Calculated properties

crystal  symmetry  system  functional  difference in optical absorption threshold between polarizations [eV]  absorption coefficient at 589 nm [per μm]  theoretical maximum solar cell efficiency for a film 500 nm thick [%]  ion-clamped dielectric constant within the independent-particle approximation (IPA)
monoclinic LiYSe$_2$  Cm  gap: HSE06, wavelength: 589, thickness: 500  r2SCAN with independent particles and HSE06's gap  0.37  0.10  4.5  6.05